Computed values

formula; space group; case; functional; remark; result
Pd4 Rh1 Sc5; No. 123; -; DFT-r2SCAN; metallic, and in good metals electrons carry most of the heat; "bulk over shear modulus 3.26; longitudinal sound speed 5.01 km/s; transverse sound speed 2.34 km/s; mean sound speed 2.63 km/s; Debye temperature 301 K; minimum lattice thermal conductivity 0.80 W/(m K)"
CdAl4As4S; R3m; -0.5% biaxial strain in the (10-10) plane; DFT-PBEsol; -; static dielectric constant 11.3
(100) K3 S11 Ta2 surface; No. 15; outermost layer K, subsurface S and S, from the bulk band edges; r²SCAN+rVV10; -; surface ionization energy 4.70 eV
Au2 Sn4 Y3; No. 12; -; DFT-r2SCAN; -; bulk modulus 68 GPa